{"formula": "β-N4Si3", "sg": "P63/m", "case": "C_N-C_Si complex", "xc": "HSE", "binding energy E_b (Fermi energy at the valence band edge, > 0 is attractive) [eV]": 0.69, "binding energy E_b (Fermi energy at mid-gap, > 0 is attractive) [eV]": 0.95, "binding energy E_b (neutral defects, > 0 is attractive) [eV]": 1.13}
{"formula": "CaF2-type NiSi2", "case": "+0.75% (110) biaxial strain", "xc": "r²SCAN", "lowest Γ-point phonon frequency excluding acoustic modes (imaginary reported as negative) [cm^-1]": 305.8}
{"formula": "amorphous Sc2O3", "case": "H on O's site, mean over sites", "xc": "r²SCAN", "remark": "the same calculation in HSE06 failed its lab check; a learned potential made the glass", "E(+/0) - E_VBM [eV]": 3.94, "E(0/-) - E_VBM [eV]": 4.01, "E(+/-) - E_VBM [eV]": 3.98}
{"formula": "orthorhombic AlHf3Ir2NiZn2", "sg": "Amm2", "xc": "r²SCAN", "L*": 76, "CIELAB a* (+ red, − green)": -1, "CIELAB b* (+ yellow, − blue)": -1, "CIE 1976 a,b chroma": 1}
{"formula": "TiSi2(010) [Cmcm]/trigonal BaMg2Bi2(0001) junction", "xc": "r2SCAN+rVV10", "remark": "this method failed a lab check: work of separation", "W_sep [J m⁻²]": 1.32}
{"formula": "orthorhombic CoRh", "sg": "Pnma", "case": "same cell size and shape as CoNi", "xc": "r2SCAN+rVV10", "magnetization M [μ_B/atom]": 1.12}
{"formula": "Si2N2O", "sg": "Cmc21", "case": "C on N's site", "xc": "r²SCAN", "E(+/0) - E_VBM [eV]": -0.35, "E(0/-) - E_VBM [eV]": 2.07}
{"formula": "tetragonal EuGe2Ni2", "sg": "I4/mmm", "xc": "r²SCAN", "remark": "metallic, and in good metals electrons carry most of the heat", "Pugh's ductility index (B/G)": 2.16, "longitudinal wave velocity [km/s]": 4.34, "v_t [km/s]": 2.32, "average sound speed v_avg [km/s]": 2.59, "θ_D [K]": 301, "minimum lattice thermal conductivity [W/(m·K)]": 0.76}
{"formula": "orthorhombic FeP2(101) with a tetragonal NdOBr(001) overlayer", "xc": "r2SCAN+rVV10 with HSE06 band edges", "remark": "4f levels left out", "valence band lineup (NdOBr measured from FeP2) [eV]": -2.36, "conduction band lineup (NdOBr measured from FeP2) [eV]": 1.52}
{"formula": "monoclinic BNi4Si(1 0 -1) surface", "sg": "P21/m", "case": "spin polarization neglected", "xc": "r²SCAN", "surface energy γ [J m⁻²]": 2.19}
{"formula": "tetragonal CuGaMg2Se4", "sg": "I-42m", "xc": "r²SCAN", "vib. free energy (50 K) [meV atom⁻¹]": 31, "vib. free energy (100 K) [meV atom⁻¹]": 27, "vib. free energy (200 K) [meV atom⁻¹]": 7, "vib. free energy (298 K) [meV atom⁻¹]": -24, "vib. free energy (600 K) [meV atom⁻¹]": -161, "vib. free energy (1000 K) [meV atom⁻¹]": -402}
{"formula": "tetragonal PPd5Sn", "sg": "P4/mmm", "xc": "PBEsol+SOC", "plasma energy ħω_p [eV]": 4.4, "r.m.s. band velocity at the Fermi level [×10⁶ m/s]": 0.53, "total density of states at E_F (spin up + spin down) [per eV per atom]": 0.41, "electron–phonon coupling constant λ": 0.32, "transport e-ph coupling strength (λ_tr)": 0.34, "median phonon energy weighted by α_tr²F(ω)/ω [meV]": 12}